r2SCAN predicts that triclinic Cu₆MnS₁₀Y₄ [P1̄, no. 2] has a n(Y 4d) per atom summed over filled states of 1.8, a n(Cu 3d) per atom summed over filled states of 9.7, an occupied Cu 3d band center relative to the valence band maximum of -2.18 eV, a n(Mn 3d) per atom summed over filled states of 5.3, an occupied Mn 3d band center relative to the valence band maximum of -3.02 eV and a n(S 3p) per atom summed over filled states of 4.9. r2SCAN predicts that orthorhombic GaPd₂Y₆ [Immm, no. 71] has a n(Ga 4p) per atom summed over filled states of 2.6 and a centroid of the occupied Ga 4p PDOS (EF = 0) of -1.76 eV. r2SCAN+rVV10 predicts that orthorhombic BiLaTe [Pnma, no. 62] has a n(La 5d) per atom summed over filled states of 2.0, a n(La 4f) per atom summed over filled states of 0.2, an occupied La 4f band center relative to the valence band maximum of -1.69 eV, a n(Bi 6s) per atom summed over filled states of 1.7, an occupied Bi 6s band center relative to the valence band maximum of -10.62 eV and a n(Bi 6p) per atom summed over filled states of 3.2. r2SCAN predicts that tetragonal In₂NbZr [P4/mmm, no. 123] has a n(In 5p) per atom summed over filled states of 2.2 and a centroid of the occupied In 5p PDOS (EF = 0) of -3.14 eV. r2SCAN gives Y3Rh8Sn [R3m] a n(Sn 5p) per atom summed over filled states of 2.5 and a centroid of the occupied Sn 5p PDOS (EF = 0) of -3.79 eV. r2SCAN+rVV10 gives triclinic Ag₂SbTe₂ [P1̄, no. 2] a n(Ag 4d) per atom summed over filled states of 9.9, a centroid of the occupied Ag 4d PDOS (EF = 0) of -4.61 eV, a n(Sb 5s) per atom summed over filled states of 1.8, a centroid of the occupied Sb 5s PDOS (EF = 0) of -9.28 eV, a n(Sb 5p) per atom summed over filled states of 3.0 and a centroid of the occupied Sb 5p PDOS (EF = 0) of -3.41 eV. r2SCAN predicts that monoclinic Ge₂In₃La₂ [C2/m, no. 12] has a n(La 5d) per atom summed over filled states of 2.3, a centroid of the occupied La 5d PDOS (EF = 0) of -2.15 eV, a n(La 4f) per atom summed over filled states of 0.1, a centroid of the occupied La 4f PDOS (EF = 0) of -1.54 eV, a n(In 5s) per atom summed over filled states of 1.2 and a centroid of the occupied In 5s PDOS (EF = 0) of -5.11 eV. r2SCAN gives triclinic Ag₃Au₈Pd [P1̄, no. 2] a n(Pd 4d) per atom summed over filled states of 9.5, a centroid of the occupied Pd 4d PDOS (EF = 0) of -2.17 eV, a n(Ag 4d) per atom summed over filled states of 9.9, a centroid of the occupied Ag 4d PDOS (EF = 0) of -4.57 eV, a n(Au 5d) per atom summed over filled states of 9.8 and a centroid of the occupied Au 5d PDOS (EF = 0) of -4.25 eV. r2SCAN+rVV10 predicts that In3Bi [I4/mmm] has a n(In 5s) per atom summed over filled states of 1.4, a centroid of the occupied In 5s PDOS (EF = 0) of -4.45 eV, a n(In 5p) per atom summed over filled states of 1.6, a centroid of the occupied In 5p PDOS (EF = 0) of -3.77 eV, a n(Bi 6s) per atom summed over filled states of 1.8 and a centroid of the occupied Bi 6s PDOS (EF = 0) of -10.61 eV. r2SCAN predicts that monoclinic C₂N₂S₂Sr [C2/c, no. 15] has a n(C 2p) per atom summed over filled states of 2.1, an occupied C 2p band center relative to the valence band maximum of -4.02 eV, a n(N 2p) per atom summed over filled states of 3.8, an occupied N 2p band center relative to the valence band maximum of -3.35 eV, a n(S 3p) per atom summed over filled states of 4.4 and an occupied S 3p band center relative to the valence band maximum of -1.98 eV. r2SCAN gives NiPdAl [P4/nmm] a n(Ni 3d) per atom summed over filled states of 8.9, a centroid of the occupied Ni 3d PDOS (EF = 0) of -1.61 eV, a n(Pd 4d) per atom summed over filled states of 9.4, a centroid of the occupied Pd 4d PDOS (EF = 0) of -3.35 eV, a n(Al 3p) per atom summed over filled states of 2.2 and a centroid of the occupied Al 3p PDOS (EF = 0) of -3.64 eV. r2SCAN gives BaMo2H8 [Cm] a n(Ba 5p) per atom summed over filled states of 6.0, a centroid of the occupied Ba 5p PDOS (EF = 0) of -14.06 eV, a n(Mo 4d) per atom summed over filled states of 5.3, a centroid of the occupied Mo 4d PDOS (EF = 0) of -3.51 eV, a n(H 1s) per atom summed over filled states of 1.2 and a centroid of the occupied H 1s PDOS (EF = 0) of -5.43 eV. r2SCAN predicts that tetragonal B₂Rh₅Y₂Zn [P4/mbm, no. 127] has a n(Y 4d) per atom summed over filled states of 2.1, a centroid of the occupied Y 4d PDOS (EF = 0) of -3.14 eV, a n(Rh 4d) per atom summed over filled states of 8.3, a centroid of the occupied Rh 4d PDOS (EF = 0) of -2.80 eV, a n(Zn 3d) per atom summed over filled states of 10 and a centroid of the occupied Zn 3d PDOS (EF = 0) of -6.82 eV. r2SCAN predicts that hexagonal MnP₂Zr₆ [P6̄2m, no. 189] has a n(Zr 4d) per atom summed over filled states of 3.1, a centroid of the occupied Zr 4d PDOS (EF = 0) of -1.77 eV, a n(Mn 3d) per atom summed over filled states of 5.7, a centroid of the occupied Mn 3d PDOS (EF = 0) of -2.37 eV, a n(P 3p) per atom summed over filled states of 3.8 and a centroid of the occupied P 3p PDOS (EF = 0) of -3.86 eV. r2SCAN predicts that monoclinic O₁₂P₄Sn [C2/c, no. 15] has a n(O 2p) per atom summed over filled states of 5.0 and an occupied O 2p band center relative to the valence band maximum of -2.92 eV. r2SCAN+rVV10 predicts that orthorhombic C₈H₆CdCl₂N₄ [Cmcm, no. 63] has a n(H 1s) per atom summed over filled states of 0.7, an occupied H 1s band center relative to the valence band maximum of -6.07 eV, a n(Cl 3p) per atom summed over filled states of 5.7 and an occupied Cl 3p band center relative to the valence band maximum of -1.26 eV. r2SCAN+rVV10 predicts that tetragonal F₅GaIn₂ [I4mm, no. 107] has a n(Ga 4p) per atom summed over filled states of 0.7, an occupied Ga 4p band center relative to the valence band maximum of -5.66 eV, a n(F 2p) per atom summed over filled states of 5.5 and an occupied F 2p band center relative to the valence band maximum of -4.73 eV. r2SCAN gives tetragonal GeMg₂Rh₅Si₂ [P4/mbm, no. 127] a n(Rh 4d) per atom summed over filled states of 8.5, a centroid of the occupied Rh 4d PDOS (EF = 0) of -3.00 eV, a n(Ge 4s) per atom summed over filled states of 1.4, a centroid of the occupied Ge 4s PDOS (EF = 0) of -9.60 eV, a n(Ge 4p) per atom summed over filled states of 2.8 and a centroid of the occupied Ge 4p PDOS (EF = 0) of -4.10 eV. r2SCAN gives cubic CuS₄Sn₂ [Fd3̄m, no. 227] a n(Cu 3d) per atom summed over filled states of 9.7, a centroid of the occupied Cu 3d PDOS (EF = 0) of -2.72 eV, a n(Sn 5s) per atom summed over filled states of 1.4, a centroid of the occupied Sn 5s PDOS (EF = 0) of -7.93 eV, a n(Sn 5p) per atom summed over filled states of 1.9 and a n(S 3p) per atom summed over filled states of 4.6. r2SCAN predicts that monoclinic Cu₃N₃Sc₂Ti₄ [C2/c, no. 15] has a n(N 2p) per atom summed over filled states of 4.1 and a centroid of the occupied N 2p PDOS (EF = 0) of -5.10 eV. r2SCAN predicts that tetragonal Ca₅FGe₃ [I4/mcm, no. 140] has a n(Ge 4s) per atom summed over filled states of 1.7, a centroid of the occupied Ge 4s PDOS (EF = 0) of -7.59 eV, a n(Ge 4p) per atom summed over filled states of 4.1, a centroid of the occupied Ge 4p PDOS (EF = 0) of -1.35 eV, a n(F 2p) per atom summed over filled states of 5.8 and a centroid of the occupied F 2p PDOS (EF = 0) of -7.32 eV. r2SCAN predicts that CdZnS2 [P3m1] has a n(Cd 4d) per atom summed over filled states of 10, an occupied Cd 4d band center relative to the valence band maximum of -7.69 eV, a n(Zn 3d) per atom summed over filled states of 10, an occupied Zn 3d band center relative to the valence band maximum of -6.16 eV, a n(S 3p) per atom summed over filled states of 5.2 and an occupied S 3p band center relative to the valence band maximum of -2.34 eV. r2SCAN+U predicts that cubic Ba₂O₆PuZr [Fm3̄m, no. 225] has a n(Zr 4d) per atom summed over filled states of 1.8, an occupied Zr 4d band center relative to the valence band maximum of -3.77 eV, a n(O 2p) per atom summed over filled states of 5.0 and an occupied O 2p band center relative to the valence band maximum of -2.75 eV. r2SCAN+U gives monoclinic Br₄I₂Rb₂U [C2/m, no. 12] a n(Rb 4p) per atom summed over filled states of 6.0, an occupied Rb 4p band center relative to the valence band maximum of -10.14 eV, a n(U 6d) per atom summed over filled states of 2.3, a n(U 5f) per atom summed over filled states of 2.8, an occupied U 5f band center relative to the valence band maximum of -0.71 eV and a n(I 5p) per atom summed over filled states of 5.4.